First-principles data

Formula  Symmetry  Functional  Lightness in the CIE L*a*b* color space  CIELAB a* (+ red, − green)  b*  Colour coordinate C* (CIELAB)
Ca3Mg4Cu2  #12  DFT (r2SCAN)  91  -1  5  5
AuIn8Sn2  #12  DFT (r2SCAN)  93  0.00  -1  1
Ca2Ni3Cu4  Fmmm  DFT (r2SCAN)  81  0.00  6  6
Pt3ZnSi5  #15  DFT (r2SCAN)  71  5  9  10